DFT results

Calculations on KRbGeAs2 in Ima2 with r2SCAN yield a cell volume V (20 atoms) of 648.2 Å³ and a volume per atom of 32.41 Å³.